1. monoclinic ZrSn₂S₆ (space group P2₁/m): r2SCAN conventional cell volume (18 atoms) 439.6 Å³, volume per atom 24.42 Å³
2. tetragonal ZrAsTe (space group P4/nmm): r²SCAN+rVV10 conventional cell volume (6 atoms) 133.9 Å³
3. tetragonal MgTiO₃ (space group P4mm): PBE+D3(BJ) conventional cell volume 62.36 Å³, number of formula units Z 1, volume per atom 12.47 Å³
4. NbCo3NiAg (space group R3m): MACE-MPA-0 (machine-learned potential) conventional cell volume (hexagonal axes, Z = 3) 231.1 Å³
5. trigonal Ca₂PbI₆ (space group P3̄1m): r²SCAN+rVV10 conventional cell volume 369.3 Å³, number of formula units Z 1
6. hexagonal ZrN (space group P6₃/mmc): AM05 conventional cell volume 47.05 Å³, number of atoms in the cell 4, volume per atom 11.76 Å³
7. hexagonal Ti₃GeN₂ (space group P6₃/mmc): r2SCAN conventional cell volume 139.2 Å³, number of formula units Z 2
8. monoclinic Y₂CoVN₄ (space group P2₁/c): r2SCAN conventional cell volume (32 atoms) 383.7 Å³, volume per atom 11.99 Å³
9. tetragonal Ti₈N₅ (space group P4̄m2): PBEsol conventional cell volume (13 atoms) 147.1 Å³, volume per atom 11.31 Å³
10. triclinic CaGe₂O₅: PET-OMat-S (machine-learned potential) conventional cell volume 189.7 Å³, number of atoms in the cell 16, volume per atom 11.86 Å³
11. tetragonal SrPbTiSnO₆ (space group P4mm): PBEsol conventional cell volume (Z = 1) 128.1 Å³
12. orthorhombic Be₂PN₃ (space group Cmc2₁): r2SCAN conventional cell volume (24 atoms) 187.4 Å³
13. AlAg (space group P4/nmm): PBEsol conventional cell volume 64.97 Å³, number of formula units Z 2
14. cubic V₃Cr₅ (space group Im3̄m): r2SCAN conventional cell volume 192.1 Å³, number of formula units Z 2
15. wurtzite InN: GFN1-xTB (tight binding) conventional cell volume (Z = 2) 69.65 Å³
16. triclinic AgGaCr₂O₈·2H₂O (space group P1̄): r2SCAN conventional cell volume 188.5 Å³, number of atoms in the cell 18
17. Tl3TcO5 (space group P63mc): r2SCAN conventional cell volume (Z = 2) 367.9 Å³
18. Rb3LaCl6 (space group R-3): PBEsol conventional cell volume (hexagonal axes, Z = 3) 1116 Å³
19. tetragonal Y₃Zn₂Ga (space group P4/mmm): SevenNet-0 (machine-learned potential) conventional cell volume (Z = 1) 138.1 Å³, volume per atom 23.02 Å³
20. hexagonal CoAg (space group P6̄m2): RPBE conventional cell volume 30.49 Å³, number of formula units Z 1, volume per atom 15.24 Å³
21. RuNi (space group P4/mmm): r²SCAN+rVV10 conventional cell volume (2 atoms) 23.96 Å³, volume per atom 11.98 Å³
22. YNiIn2 (space group Cmcm): PET-OMat-S (machine-learned potential) conventional cell volume (Z = 4) 335.2 Å³
23. tetragonal Sc₂HfAs₃ (space group I4/mmm): PET-OMat-S (machine-learned potential) conventional cell volume 243.8 Å³, number of atoms in the cell 12
24. tetragonal HfTiZnGa (space group I4̄m2): HSE03+SOC conventional cell volume (8 atoms) 135.1 Å³, volume per atom 16.89 Å³